Simulation summary

compound  symmetry  functional  result
monoclinic TiInCuTe3  P21/m, monoclinic  r2SCAN+rVV10  quadrupole coupling size (In) 95.7 MHz; highest NQR line (In) 15.7 MHz; field gradient Vzz (Ti) -1.93 ×10²¹ V/m²; field gradient's asymmetry (Ti) 0.30; quadrupole coupling size (Ti) 11.5 MHz; highest NQR line (Ti) 2.44 MHz
La2IrAl3  R-3m  r²SCAN  quadrupole coupling size (Al) 4.23 MHz; highest NQR line (Al) 1.20 MHz
orthorhombic Al2Pd5La  Immm, orthorhombic  r²SCAN  quadrupole coupling size (Al) 5.39 MHz; highest NQR line (Al) 1.52 MHz
monoclinic CrBaKS4  P21/m, monoclinic  r2SCAN+rVV10  quadrupole coupling size (Ba) 28.2 MHz; highest NQR line (Ba) 14.7 MHz; field gradient Vzz (Cr) 3.72 ×10²¹ V/m²; field gradient's asymmetry (Cr) 0.03; quadrupole coupling size (Cr) 13.5 MHz; highest NQR line (Cr) 6.74 MHz
Nd2GeCl2  P-3m1  r2SCAN+rVV10  quadrupole coupling size (Cl) 3.12 MHz; highest NQR line (Cl) 1.56 MHz
tetragonal GaScCa2O  P4/mmm, tetragonal  r²SCAN  quadrupole coupling size (Sc) 17.3 MHz; highest NQR line (Sc) 3.70 MHz; field gradient Vzz (Ga) -3.11 ×10²¹ V/m²; field gradient's asymmetry (Ga) 0.00; quadrupole coupling size (Ga) 12.9 MHz; highest NQR line (Ga) 6.43 MHz
monoclinic PtPd2Ca2  C2/c, monoclinic  r²SCAN  quadrupole coupling size (Pd) 182 MHz; highest NQR line (Pd) 53.1 MHz
SrCa2LaPd  P4/mmm  r²SCAN  quadrupole coupling size (Ca) 4.63 MHz; highest NQR line (Ca) 0.990 MHz; field gradient Vzz (La) -6.83 ×10²¹ V/m²; field gradient's asymmetry (La) 0.00; quadrupole coupling size (La) 34.0 MHz; highest NQR line (La) 7.29 MHz
orthorhombic HfGe  Cmcm, orthorhombic  r²SCAN  quadrupole coupling size (Ge) 30.7 MHz; highest NQR line (Ge) 4.98 MHz
monoclinic CuLiKF6  C2/m, monoclinic  r²SCAN  quadrupole coupling size (Cu) 19.6 MHz; highest NQR line (Cu) 9.80 MHz
V2MoMnB4  Pmm2  r²SCAN  quadrupole coupling size (Mn) 19.4 MHz; highest NQR line (Mn) 5.42 MHz
hexagonal Sn2In3RuCa3  P-62m, hexagonal  r²SCAN  quadrupole coupling size (Ru) 10.3 MHz; highest NQR line (Ru) 3.08 MHz; field gradient Vzz (In) -9.43 ×10²¹ V/m²; field gradient's asymmetry (In) 0.44; quadrupole coupling size (In) 176 MHz; highest NQR line (In) 28.9 MHz
triclinic C12H8CuIN4  P-1, triclinic  r2SCAN+rVV10  quadrupole coupling size (I) 508 MHz; highest NQR line (I) 148 MHz
monoclinic La6GeSb2Se3  C2/m, monoclinic  r2SCAN+rVV10  quadrupole coupling size (Sb) 25.1 MHz; highest NQR line (Sb) 7.25 MHz
tetragonal PtCs2I2Cl4  I4/mmm, tetragonal  r2SCAN+rVV10  quadrupole coupling size (I) 1931 MHz; highest NQR line (I) 579 MHz; field gradient Vzz (Cl) 21.8 ×10²¹ V/m²; field gradient's asymmetry (Cl) 0.00; quadrupole coupling size (Cl) 43.0 MHz; highest NQR line (Cl) 21.5 MHz
orthorhombic Cu5Pd2Mn  Pbam, orthorhombic  r²SCAN  quadrupole coupling size (Pd) 21.3 MHz; highest NQR line (Pd) 6.39 MHz
tetragonal ZnNbHf2  P4/mmm, tetragonal  r²SCAN  quadrupole coupling size (Nb) 60.6 MHz; highest NQR line (Nb) 10.1 MHz; field gradient Vzz (Zn) -2.66 ×10²¹ V/m²; field gradient's asymmetry (Zn) 0.00; quadrupole coupling size (Zn) 7.85 MHz; highest NQR line (Zn) 2.36 MHz
hexagonal RuNbGe  P-62m, hexagonal  r²SCAN  quadrupole coupling size (Ru) 22.7 MHz; highest NQR line (Ru) 6.68 MHz
trigonal Mg2CaBaSi2  P-3m1, trigonal  r²SCAN  quadrupole coupling size (Ca) 0.203 MHz; highest NQR line (Ca) 0.043 MHz; field gradient Vzz (Mg) 1.98 ×10²¹ V/m²; field gradient's asymmetry (Mg) 0.00; quadrupole coupling size (Mg) 9.51 MHz; highest NQR line (Mg) 2.85 MHz
monoclinic Ga2Rh3Mg2  C2/m, monoclinic  r²SCAN  quadrupole coupling size (Ga) 31.4 MHz; highest NQR line (Ga) 16.0 MHz
monoclinic Sn2Zn2Ca  C2/m, monoclinic  r²SCAN  quadrupole coupling size (Zn) 6.87 MHz; highest NQR line (Zn) 1.84 MHz; field gradient Vzz (Sn) 10.8 ×10²¹ V/m²; field gradient's asymmetry (Sn) 0.68
rhombohedral LaCaTe2  R-3m, rhombohedral  r2SCAN+rVV10  quadrupole coupling size (La) 4.40 MHz; highest NQR line (La) 0.943 MHz; field gradient Vzz (Te) 0.42 ×10²¹ V/m²; field gradient's asymmetry (Te) 0.00
orthorhombic Zr2GaSrN4  Cmcm, orthorhombic  r²SCAN  quadrupole coupling size (Ga) 9.75 MHz; highest NQR line (Ga) 5.50 MHz; field gradient Vzz (Zr) 4.28 ×10²¹ V/m²; field gradient's asymmetry (Zr) 0.82; quadrupole coupling size (Zr) 18.2 MHz; highest NQR line (Zr) 4.96 MHz
orthorhombic CsGeF5  Imma, orthorhombic  r²SCAN  quadrupole coupling size (Ge) 78.6 MHz; highest NQR line (Ge) 13.1 MHz